{"compound": "PdRhTeO6", "space_group": "P-31c, no. 163", "method": "DFT (r2SCAN)", "absolute value of the spin moment μ_S at the Pd site (SOC included) [Bohr magnetons]": 0.69}
{"compound": "Th8In", "space_group": "I4/mmm, no. 139", "method": "DFT (r2SCAN)", "In 5p orbital occupancy per atom": 1.9, "DOS-weighted average of E − E_F over occupied In 5p states [eV]": -1.93}
{"compound": "Sc2ZrNiAg2Al3", "space_group": "Amm2, no. 38", "method": "DFT (r2SCAN)", "real part of the dielectric constant at a wavelength of 633 nm": -2.1, "ε_2 at 633 nm": 17}
{"compound": "RbAsS3", "space_group": "Immm, no. 71", "method": "hybrid DFT (HSE06)", "theoretical band gap E_g [eV]": 2.55}
{"compound": "MgZr6Zn23", "space_group": "Fm-3m, no. 225", "method": "DFT (r2SCAN)", "shortest Zn–Zn distance [Å]": 2.54, "minimum Zr–Zn interatomic distance [Å]": 2.76, "minimum Mg–Zn interatomic distance [Å]": 2.82}
{"compound": "YWB4", "space_group": "Pbam, no. 55", "method": "DFT (r2SCAN)", "modulus of rigidity (G) [GPa]": 206, "tensile modulus [GPa]": 475}
{"compound": "AgAuAl2O4", "space_group": "P-6m2, no. 187", "method": "DFT (r2SCAN)", "Fröhlich coupling constant α for electrons": 0.736, "stabilisation energy of the electron polaron [meV]": 51, "electron-polaron mass m_pol [m_0]": 0.66, "mean energy of the longitudinal polar phonons [meV]": 71}
{"compound": "(312)-oriented MgCd2Se2S surface", "space_group": "Imm2, no. 44", "method": "r2SCAN+rVV10", "surface energy per unit area [J/m^2]": 0.56}
{"compound": "C8H8EuNO9", "space_group": "P-1", "method": "r2SCAN+rVV10", "average QTAIM atomic volume of N [Å³]": 9.0, "average QTAIM atomic volume of H [Å³]": 3.9, "average QTAIM atomic volume of Eu [Å³]": 14.3, "average QTAIM atomic volume of C [Å³]": 8.2, "average QTAIM atomic volume of O [Å³]": 15.5}
{"compound": "VRuIr2", "space_group": "P4/mmm, no. 123", "method": "DFT (r2SCAN)", "g(E_F) [per eV per atom]": 0.66}
{"compound": "AgZnGaTe3", "space_group": "Cm", "method": "r2SCAN + SOC", "remark": "The undoped crystal's own electrons and holes change the coefficient by 10 μV/K or more up to 10¹⁸ per cm³ at 600 K and up to 10¹⁹ at 900 K, and the second set's often at heavier doping and lower temperature too. Those values, of which some even have their sign reversed, hang on the gap, and on giving electrons and holes the same relaxation time. r2SCAN usually makes a gap too narrow. HSE06 gives these bands a gap of 0.83 eV", "S (undoped, 300 K) [μV K⁻¹]": -363, "S (undoped, 600 K) [μV K⁻¹]": -192, "S (undoped, 900 K) [μV K⁻¹]": -138}
{"compound": "GaIBr", "space_group": "P1, no. 1", "method": "hybrid DFT (HSE06)", "theoretical band gap E_g [eV]": 2.81}
{"compound": "RhNb5Te12", "space_group": "C2/m", "method": "r2SCAN+rVV10", "μ_0M_s [T]": 0.025, "P(E_F) [%]": 8}
{"compound": "AcAlIrO6", "space_group": "P312, no. 149", "method": "DFT (r2SCAN)", "minimum Al–O interatomic distance [Å]": 1.91, "minimum Ir–O interatomic distance [Å]": 1.93, "minimum Ac–O interatomic distance [Å]": 2.52}
{"compound": "NF3·HF", "space_group": "Cm, no. 8", "system": "no spin", "method": "r2SCAN+rVV10", "theoretical band gap E_g [eV]": 6.98}
{"compound": "CoBi3", "space_group": "P-3", "system": "double counting: fixed, bands: r2scan, kelvin: 600", "method": "r2SCAN+DMFT at 600 K with a fixed double counting", "relative DMFT spectral weight of the magnetic ions at the poorer gap edge (taken as 0 for no gap or a gap set by a wide band) [%]": 0.00}
{"compound": "(021)-oriented Ca3MgSe4 surface", "space_group": "Cmmm, no. 65", "method": "DFT (r2SCAN)", "surface ionization potential (IP) [eV]": 5.10}
{"compound": "paralstonite BaCa(CO3)2", "system": "self-trapped hole polaron", "method": "DFT (r2SCAN)", "E_trap [eV]": 0.83, "trap level above the valence band edge [eV]": 1.94, "distortion energy E_dist [eV]": 1.11, "hopping energy barrier E_hop [eV]": 0.34}
{"compound": "Y2Pt2O5", "space_group": "P4_2/m, no. 84", "method": "PET-OMat-S (machine-learned potential)", "remark": "without LO-TO splitting", "highest optical phonon frequency at Γ [cm^-1]": 617}
{"compound": "C9H13N3O4", "space_group": "P-1, no. 2", "method": "hybrid DFT (HSE06)", "theoretical smallest valence-to-conduction band separation at the same k-point [eV]": 4.31, "theoretical band gap in the presence of spin-orbit coupling [eV]": 4.04}
{"compound": "Ca2Au2AsP", "space_group": "P3m1", "system": "+3.6% shear strain between [0001] and [11-20]", "method": "SG4", "frequency of the lowest Γ-point optical mode (negative values denote imaginary frequencies) [cm^-1]": 24.35}
{"compound": "CrNi15Sn4", "space_group": "P4/mmm", "method": "DFT (r2SCAN)", "magnetic moment [μ_B/atom]": 0.08}
{"compound": "Li4RhO4", "space_group": "P-1, no. 2", "method": "hybrid DFT (HSE06)", "theoretical smallest valence-to-conduction band separation at the same k-point [eV]": 1.79}
{"compound": "K2CN2", "space_group": "C2/m, no. 12", "method": "DFT (r2SCAN)", "energy gain upon hole self-trapping [eV]": 0.55, "STH level depth [eV]": 1.33}